Calculated properties

According to r²SCAN, CaMg15 [P-6m2] has an Im ε<sub>inter</sub> at ħω = 3 eV of 2.9 and an Im ε<sub>inter</sub> at ħω = 5 eV of 0.78. At the r²SCAN level, Ni<sub>2</sub>ZrMg [P4/mmm, No. 123] shows an Im ε<sub>inter</sub> at ħω = 0.5 eV of 54, an Im ε<sub>inter</sub> at ħω = 0.75 eV of 26, an Im ε<sub>inter</sub> at ħω = 1 eV of 18, an Im ε<sub>inter</sub> at ħω = 1.25 eV of 15, an Im ε<sub>inter</sub> at ħω = 1.5 eV of 13 and an Im ε<sub>inter</sub> at ħω = 2 eV of 12. At the r²SCAN level, Bi<sub>5</sub>Pd<sub>6</sub>Ca<sub>3</sub> [Immm, No. 71] shows an Im ε<sub>inter</sub> at ħω = 0.5 eV of 48, an Im ε<sub>inter</sub> at ħω = 0.75 eV of 39, an Im ε<sub>inter</sub> at ħω = 1 eV of 35, an Im ε<sub>inter</sub> at ħω = 1.25 eV of 28, an Im ε<sub>inter</sub> at ħω = 1.5 eV of 22 and an Im ε<sub>inter</sub> at ħω = 2 eV of 11. At the r²SCAN level, Ir<sub>4</sub>RhNb [Cmmm, No. 65] shows an Im ε<sub>inter</sub> at ħω = 3 eV of 29 and an Im ε<sub>inter</sub> at ħω = 5 eV of 9.7.